Simulation summary

According to Boltzmann equation in PET-MAD, on a structure that the potential relaxed and DFT didn't, ZrCu6O8 (space group Fm-3m) (temperature: 300) has a proportion of lattice thermal conductivity due to interband phonon tunnelling at 300 K (Boltzmann transport, machine-learned interatomic potential) of 3.74 %, a four-phonon scattering fraction for heat-carrying phonons at 300 K (BTE, MLIP) of 4.7 %, a Λ50 at 300 K (phonon BTE, MLIP) of 46.9 nm, a 300 K lattice thermal conductivity (LTC) along a from the Peierls–Boltzmann equation using a machine-learned potential of 8.38 W/(m K), a MLIP-based phonon thermal conductivity in the b direction at 300 K from Boltzmann transport theory of 8.38 W/(m K) and a MLIP-based BTE lattice thermal conductivity along c at 300 K of 8.38 W/(m K).